Simulation summary

formula	symmetry	method	result	experiment
Pt<sub>3</sub>In<sub>2</sub>Sn	Cmcm, no. 63	r²SCAN	E_above_hull 0.0 meV per atom; atomization energy per atom 4.82 eV atom⁻¹; density of states at the Fermi level 0.34 per eV per atom; unrenormalized Sommerfeld coefficient γ<sub>0</sub> 4.86 mJ/(mol K²); ρ<sub>calc</sub> 12.74 g cm⁻³; formation enthalpy with spin-orbit coupling -0.598 eV atom⁻¹	-
Ir<sub>3</sub>In<sub>2</sub>S<sub>2</sub>	R-3m, no. 166	r²SCAN	E_above_hull 3 meV per atom; atomization energy per atom 4.99 eV atom⁻¹; density of states at the Fermi level 0.55 per eV per atom; unrenormalized Sommerfeld coefficient γ<sub>0</sub> 9.10 mJ/(mol K²); ρ<sub>calc</sub> 11.44 g cm⁻³; formation enthalpy with spin-orbit coupling -0.382 eV atom⁻¹	-
ordered Ba<sub>1.5</sub>Sr<sub>0.5</sub>Zn	P4/mmm, no. 123	r²SCAN	E_above_hull 27 meV per atom; atomization energy per atom 1.93 eV atom⁻¹; density of states at the Fermi level 0.78 per eV per atom; unrenormalized Sommerfeld coefficient γ<sub>0</sub> 5.49 mJ/(mol K²); ρ<sub>calc</sub> 4.08 g cm⁻³	-
Hf<sub>2</sub>ZrFe<sub>9</sub>	R-3m, no. 166	r²SCAN	E_above_hull 25 meV per atom; atomization energy per atom 5.19 eV atom⁻¹; density of states at the Fermi level 0.39 per eV per atom; unrenormalized Sommerfeld coefficient γ<sub>0</sub> 11.2 mJ/(mol K²); ρ<sub>calc</sub> 9.37 g cm⁻³; formation enthalpy with spin-orbit coupling -0.162 eV atom⁻¹	-
Ni<sub>6</sub>BAs<sub>2</sub>	P-62m, no. 189	r²SCAN	E_above_hull 0.0 meV per atom; atomization energy per atom 4.70 eV atom⁻¹; density of states at the Fermi level 0.25 per eV per atom; unrenormalized Sommerfeld coefficient γ<sub>0</sub> 5.40 mJ/(mol K²); ρ<sub>calc</sub> 8.73 g cm⁻³	-
MoPd<sub>12</sub>Zn<sub>3</sub>	P4/mmm, no. 123	r²SCAN	E_above_hull 43 meV per atom; atomization energy per atom 3.97 eV atom⁻¹; density of states at the Fermi level 0.73 per eV per atom; unrenormalized Sommerfeld coefficient γ<sub>0</sub> 27.7 mJ/(mol K²); ρ<sub>calc</sub> 11.14 g cm⁻³	-
LaS	P6<sub>3</sub>/mmc, no. 194	r2SCAN+rVV10	E_above_hull 65 meV per atom; atomization energy per atom 6.05 eV atom⁻¹; density of states at the Fermi level 0.20 per eV per atom; unrenormalized Sommerfeld coefficient γ<sub>0</sub> 0.92 mJ/(mol K²); ρ<sub>calc</sub> 5.55 g cm⁻³	LaS (Fm-3m): cohesive energy = 281 kcal/mol (298 K), Sommerfeld coefficient = 3.28 mJ/(mol K²), density = 5660 kg/m³
AcScZn2Al2	P-3m1	r²SCAN	E_above_hull 0.0 meV per atom; atomization energy per atom 3.42 eV atom⁻¹; density of states at the Fermi level 0.49 per eV per atom; unrenormalized Sommerfeld coefficient γ<sub>0</sub> 6.90 mJ/(mol K²); ρ<sub>calc</sub> 5.78 g cm⁻³; formation enthalpy with spin-orbit coupling -0.471 eV atom⁻¹	-
Ni<sub>3</sub>Pd<sub>3</sub>Ge<sub>2</sub>Si	P-62m, no. 189	r²SCAN	E_above_hull 22 meV per atom; atomization energy per atom 4.78 eV atom⁻¹; density of states at the Fermi level 0.26 per eV per atom; unrenormalized Sommerfeld coefficient γ<sub>0</sub> 5.49 mJ/(mol K²); ρ<sub>calc</sub> 9.45 g cm⁻³	-
LaNi<sub>4</sub>Pt	Cmmm, no. 65	r²SCAN	E_above_hull 0.0 meV per atom; atomization energy per atom 5.15 eV atom⁻¹; density of states at the Fermi level 0.68 per eV per atom; unrenormalized Sommerfeld coefficient γ<sub>0</sub> 9.60 mJ/(mol K²); ρ<sub>calc</sub> 10.58 g cm⁻³; formation enthalpy with spin-orbit coupling -0.442 eV atom⁻¹	-
Ni<sub>2</sub>BiS	I-42d, no. 122	r²SCAN	E_above_hull 84 meV per atom; atomization energy per atom 3.83 eV atom⁻¹; density of states at the Fermi level 0.31 per eV per atom; unrenormalized Sommerfeld coefficient γ<sub>0</sub> 2.88 mJ/(mol K²); ρ<sub>calc</sub> 8.26 g cm⁻³; formation enthalpy with spin-orbit coupling -0.181 eV atom⁻¹	-
Sc<sub>4</sub>GaC<sub>2</sub>As	P-6m2, no. 187	r²SCAN	E_above_hull 105 meV per atom; atomization energy per atom 5.43 eV atom⁻¹; density of states at the Fermi level 0.25 per eV per atom; unrenormalized Sommerfeld coefficient γ<sub>0</sub> 4.80 mJ/(mol K²); ρ<sub>calc</sub> 4.32 g cm⁻³	-
Ba<sub>2</sub>Pd<sub>5</sub>Au<sub>12</sub>	R-3m, no. 166	r²SCAN	E_above_hull 3 meV per atom; atomization energy per atom 3.83 eV atom⁻¹; density of states at the Fermi level 0.29 per eV per atom; unrenormalized Sommerfeld coefficient γ<sub>0</sub> 13.1 mJ/(mol K²); ρ<sub>calc</sub> 14.19 g cm⁻³; formation enthalpy with spin-orbit coupling -0.375 eV atom⁻¹	-
RaCe<sub>2</sub>Mn<sub>2</sub>O<sub>7</sub>	I4/mmm, no. 139	r2SCAN+U	E_above_hull 67 meV per atom; density of states at the Fermi level 0.27 per eV per atom; unrenormalized Sommerfeld coefficient γ<sub>0</sub> 7.7 mJ/(mol K²); ρ<sub>calc</sub> 7.42 g cm⁻³; DOS at the Fermi level (SOC included) 0.28 per eV per atom	-
Sc<sub>4</sub>MnRu<sub>5</sub>	P4/mmm, no. 123	r²SCAN	E_above_hull 22 meV per atom; atomization energy per atom 5.53 eV atom⁻¹; density of states at the Fermi level 0.60 per eV per atom; unrenormalized Sommerfeld coefficient γ<sub>0</sub> 14.1 mJ/(mol K²); ρ<sub>calc</sub> 7.83 g cm⁻³	-
MgAgAuIn	F-43m, no. 216	r²SCAN	E_above_hull 48 meV per atom; atomization energy per atom 2.90 eV atom⁻¹; density of states at the Fermi level 0.22 per eV per atom; unrenormalized Sommerfeld coefficient γ<sub>0</sub> 2.04 mJ/(mol K²); ρ<sub>calc</sub> 9.92 g cm⁻³; formation enthalpy with spin-orbit coupling -0.311 eV atom⁻¹	-
Sc<sub>5</sub>Mg<sub>2</sub>Cu<sub>2</sub>Ag	P4/mbm, no. 127	r²SCAN	E_above_hull 52 meV per atom; atomization energy per atom 3.55 eV atom⁻¹; density of states at the Fermi level 0.92 per eV per atom; unrenormalized Sommerfeld coefficient γ<sub>0</sub> 21.7 mJ/(mol K²); ρ<sub>calc</sub> 4.02 g cm⁻³	-
Ti<sub>4</sub>CSb<sub>2</sub>	Pbam, no. 55	r²SCAN	E_above_hull 53 meV per atom; atomization energy per atom 5.16 eV atom⁻¹; density of states at the Fermi level 0.68 per eV per atom; unrenormalized Sommerfeld coefficient γ<sub>0</sub> 11.27 mJ/(mol K²); ρ<sub>calc</sub> 6.16 g cm⁻³; formation enthalpy with spin-orbit coupling -0.665 eV atom⁻¹	-
BaLaMg2	Pmm2	r²SCAN	E_above_hull 81 meV per atom; atomization energy per atom 2.38 eV atom⁻¹; density of states at the Fermi level 0.79 per eV per atom; unrenormalized Sommerfeld coefficient γ<sub>0</sub> 7.48 mJ/(mol K²); ρ<sub>calc</sub> 3.83 g cm⁻³	-
HfRhAl	P-62m	r²SCAN	E_above_hull 9 meV per atom; atomization energy per atom 6.04 eV atom⁻¹; density of states at the Fermi level 0.52 per eV per atom; unrenormalized Sommerfeld coefficient γ<sub>0</sub> 3.66 mJ/(mol K²); ρ<sub>calc</sub> 10.16 g cm⁻³; formation enthalpy with spin-orbit coupling -0.906 eV atom⁻¹	-
Y2BiWO8	Cmmm	r²SCAN	E_above_hull 131 meV per atom; atomization energy per atom 6.07 eV atom⁻¹; density of states at the Fermi level 0.15 per eV per atom; unrenormalized Sommerfeld coefficient γ<sub>0</sub> 4.3 mJ/(mol K²); ρ<sub>calc</sub> 6.91 g cm⁻³; formation enthalpy with spin-orbit coupling -2.588 eV atom⁻¹	-
BaCu<sub>4</sub>Zn<sub>9</sub>	I4/mcm, no. 140	r²SCAN	E_above_hull 0.0 meV per atom; atomization energy per atom 2.39 eV atom⁻¹; density of states at the Fermi level 0.42 per eV per atom; unrenormalized Sommerfeld coefficient γ<sub>0</sub> 13.9 mJ/(mol K²); ρ<sub>calc</sub> 7.52 g cm⁻³	-
Sc5Pt	C2/m	r²SCAN	E_above_hull 85 meV per atom; atomization energy per atom 4.74 eV atom⁻¹; density of states at the Fermi level 0.80 per eV per atom; unrenormalized Sommerfeld coefficient γ<sub>0</sub> 11.34 mJ/(mol K²); ρ<sub>calc</sub> 5.17 g cm⁻³; formation enthalpy with spin-orbit coupling -0.434 eV atom⁻¹	-
Tl<sub>2</sub>MgUTe<sub>4</sub>	P2/m, no. 10	r2SCAN+rVV10	E_above_hull 23 meV per atom; atomization energy per atom 3.58 eV atom⁻¹; density of states at the Fermi level 0.29 per eV per atom; unrenormalized Sommerfeld coefficient γ<sub>0</sub> 5.44 mJ/(mol K²); ρ<sub>calc</sub> 7.39 g cm⁻³; formation enthalpy with spin-orbit coupling -0.727 eV atom⁻¹	-